First-principles data

HSE06+BSE run on RbCdYBr6 (space group P312) finished: E_b (lowest direct exciton) = 0.960 eV, optical gap (lowest bright exciton) = 3.595 eV, RI at 589 nm (incl. excitons) = 1.952
HSE06+BSE run on MgO8P2Sn (space group #12), -0.5% biaxial strain in the (100) plane finished: E_b (lowest direct exciton) = 0.680 eV, RI at 589 nm (incl. excitons) = 1.770
HSE06+BSE run on SrO2 (space group Cmcm), +2% biaxial strain in the (001) plane finished: E_b (lowest direct exciton) = 2.764 eV
G0W0+BSE run on AlCl4Ga3S4 (space group #8) finished: E_b (lowest direct exciton) = 0.770 eV, optical gap (lowest bright exciton) = 4.866 eV, RI at 589 nm (incl. excitons) = 2.008